[DFT (r2SCAN)] lanthanum platinum zinc antimonide (La2Pt4ZnSb3) (P-4m2): density ρ = 11.3 g/cm3
[PBEsol + SOC] MgNi2Sn (Fm-3m): room-temperature resistivity = 8.4 μΩ·cm
[DFT (r2SCAN)] amorphous Zr40Y34Ti26 (remark: a learned potential made the glass): density ρ = 5.278 g/cm3, mean coordination = 11.957, average bond distance = 3.254 angstrom, formation energy E_f = 0.194 eV atom⁻¹
[hybrid DFT (HSE06)] β-silicon nitride, H_i–B_Si center: metastable charge-state transition level (−/0) referenced to the VBM = 5.13 eV, metastable charge-state transition level (−/0) under the CBM = 0.64 eV, metastable charge-state transition level (2−/−) referenced to the VBM = 3.10 eV, metastable charge-state transition level (2−/−) under the CBM = 2.67 eV